First-principles data

NbW (Cmmm) by PBEsol -> conventional cell volume (Z = 2) 65.69 Å³
ScBiFe2O6 (R3) by PET-OMat-S (machine-learned potential) -> conventional cell volume (hexagonal axes) 363.0 Å³, number of atoms in the cell 30
CdZn3Te4 (P-4m2) by HSE06 -> volume of the unit cell 244.1 Å³, number of formula units Z 1
Ag3SiF7 (Cm) by PBEsol -> conventional cell volume 302.1 Å³, number of formula units Z 2
ThOS (P4/nmm) by r2SCAN -> unit cell volume 107.3 Å³, number of atoms in the cell 6, volume per atom 17.88 Å³
K2Er2HfSe6 (C2/m) by r2SCAN+rVV10 -> cell volume 638.7 Å³, number of formula units Z 2, volume per atom 29.03 Å³
marcasite-type NiAs2 by WC -> unit cell volume (Z = 2) 98.15 Å³
ScBN2 (P3m1) by PET-MAD-S 1.6 (machine-learned potential) -> volume of the conventional unit cell 41.37 Å³, number of formula units Z 1
Cd2HgS2Te (Cm) by WC -> cell volume V 327.3 Å³, number of atoms in the cell 12
Ca2Ru2Al (Immm) by r2SCAN -> cell volume V 208.8 Å³, number of atoms in the cell 10
Li5PO (P4/mmm) by MACE-MPA-0 (machine-learned potential) -> conventional cell volume 78.68 Å³, number of atoms in the cell 7, volume per atom 11.24 Å³
CaAg6In6 (Immm) by r2SCAN -> unit cell volume 548.1 Å³, number of formula units Z 2, volume per atom 21.08 Å³
Cr3AgN (P-4m2) by PBEsol -> cell volume V 59.04 Å³, number of atoms in the cell 5
PdAl2 (Fm-3m) by PBEsol -> volume of the unit cell 204.1 Å³, number of formula units Z 4
ZrMoCu6 (Pmm2) by MACE-MPA-0 (machine-learned potential) -> conventional cell volume 109.9 Å³, number of formula units Z 1
Rh2ZnAl (P4/mmm) by PBEsol -> unit cell volume 52.37 Å³, number of formula units Z 1
Cd4MnTe5 (Imm2) by PBE -> volume of the unit cell (Z = 2) 697.9 Å³
Ru4NiPd3P4 (P-43m) by PBEsol -> unit-cell volume (Z = 1) 165.0 Å³
ZrTi2GeO8 (Cmm2) by MACE-MPA-0+D3(BJ) (machine-learned potential) -> cell volume 261.4 Å³, number of atoms in the cell 24
CsKCd2SbAs (P1) by MACE-MPA-0 (machine-learned potential) -> volume of the conventional unit cell 822.1 Å³, number of formula units Z 4
GdZn (Pm-3m) by PBE -> unit cell volume 46.92 Å³, number of formula units Z 1, volume per atom 23.46 Å³
Sc2OsPt (Fm-3m) by r2SCAN -> unit cell volume (16 atoms) 269.9 Å³, volume per atom 16.87 Å³
Sr2OCl2 (Cmmm) by SevenNet-0+D3(BJ) (machine-learned potential) -> volume of the unit cell (10 atoms) 236.5 Å³
Ag4In3SnSb4 (Pm) by r2SCAN -> cell volume 288.0 Å³, number of atoms in the cell 12, volume per atom 24.00 Å³
Ag5BiSeS3 (P21) by r2SCAN+rVV10 -> unit cell volume 1633 Å³, number of atoms in the cell 80, volume per atom 20.41 Å³
Cd2Hg3ZnS6 (Cm) by WC -> volume of the conventional unit cell (24 atoms) 589.9 Å³, volume per atom 24.58 Å³
La4Y4BiSb3 (I4mm) by SevenNet-l3i5 (machine-learned potential) -> conventional cell volume 752.3 Å³, number of formula units Z 2, volume per atom 31.35 Å³
CdF2 (P42/mnm) by PET-OMAD-S (machine-learned potential) -> volume of the conventional unit cell 91.93 Å³, number of formula units Z 2
Li2ZrN2 (P-3m1) by PBEsol -> cell volume (5 atoms) 49.84 Å³
CsRbBr5Cl (Pmn21) by r2SCAN+rVV10 -> unit-cell volume (16 atoms) 558.2 Å³, volume per atom 34.89 Å³
PtAs2 (P-3m1) by r2SCAN+rVV10 -> unit cell volume (3 atoms) 54.93 Å³
BeICl (I41/acd) by r2SCAN+rVV10 -> volume of the conventional unit cell (Z = 32) 2580 Å³